Pd9Ga2Te (space group P4/mmm) by DFT-r2SCAN => energy above the convex hull 59 meV/atom, cohesive energy of the solid 4.11 eV per atom, DOS at E<sub>F</sub> 0.66 per eV per atom, bare linear specific-heat coefficient γ<sub>b</sub> 18.7 mJ/(mol K²), density ρ 11.08 g/cc, ΔH<sub>f</sub> (incl. SOC) -0.368 eV per atom